DFT results

| Crystal | Space group | Theory | Result |
|---|---|---|---|
| Rh$_2$BiSb | Pmn2$_1$ | r2SCAN+rVV10 | shear modulus 55 GPa; Young's modulus 146 GPa |
| Zr$_8$C$_3$N$_4$ | C2/m | DFT (r2SCAN) | shear modulus 157 GPa; Young's modulus 384 GPa; Poisson ratio 0.22; density 6.82 g/cm³; hydrostatic bulk modulus 227 GPa; universal anisotropy index 0.02 |
| Y$_2$Mn$_3$FeGe$_4$ | P$\bar{4}$m2 | DFT (r2SCAN) | shear modulus 57.3 GPa; Young's modulus 142 GPa; Poisson ratio 0.24; density 6.48 g/cm³; hydrostatic bulk modulus 90.3 GPa; universal anisotropy index 0.05 |
| Ca5Pt2 | C2/c | DFT (r2SCAN) | shear modulus 18.4 GPa; Young's modulus 47.5 GPa; Poisson ratio 0.29; density 4.82 g/cm³; hydrostatic bulk modulus 37.9 GPa; universal anisotropy index 0.45 |
| SrPd$_5$As$_3$ | Cmcm | DFT (r2SCAN) | shear modulus 34 GPa; Young's modulus 92 GPa |
| Zn$_2$SnS$_4$ | I$\bar{4}$2m | DFT (r2SCAN) | shear modulus 24.7 GPa; Young's modulus 62.0 GPa; Poisson ratio 0.25; density 3.97 g/cm³; hydrostatic bulk modulus 41.8 GPa; universal anisotropy index 1.1 |
| Sr$_2$Cu$_4$GeSb$_3$ | P$\bar{4}$m2 | DFT (r2SCAN) | shear modulus 27.6 GPa; Young's modulus 73.3 GPa; Poisson ratio 0.33; density 6.75 g/cm³; hydrostatic bulk modulus 70.3 GPa |
| Nb5Au2 | I4/mmm | DFT (r2SCAN) | shear modulus 35.4 GPa; Young's modulus 99.7 GPa; Poisson ratio 0.41; density 11.4 g/cm³; hydrostatic bulk modulus 182 GPa; universal anisotropy index 1.7 |
| Ti3VFe2 | P4/mmm | DFT (r2SCAN) | shear modulus 87.8 GPa; Young's modulus 223 GPa; Poisson ratio 0.27; density 6.18 g/cm³; hydrostatic bulk modulus 162 GPa; universal anisotropy index 0.14 |
| CaLaPt$_2$Zn$_4$ | Amm2 | DFT (r2SCAN) | shear modulus 22.1 GPa; Young's modulus 59.6 GPa; Poisson ratio 0.35; density 8.83 g/cm³; hydrostatic bulk modulus 55.1 GPa; universal anisotropy index 4.3 |
| SrAuZn$_3$ | I4mm | DFT (r2SCAN) | shear modulus 16.4 GPa; Young's modulus 45.4 GPa; Poisson ratio 0.38; density 7.75 g/cm³; hydrostatic bulk modulus 63.7 GPa; universal anisotropy index 1.3 |
| Ti$_6$IrIn | Pm$\bar{3}$ | DFT (r2SCAN) | shear modulus 34.5 GPa; Young's modulus 95.6 GPa; Poisson ratio 0.38; density 7.39 g/cm³; hydrostatic bulk modulus 138 GPa; universal anisotropy index 1.1 |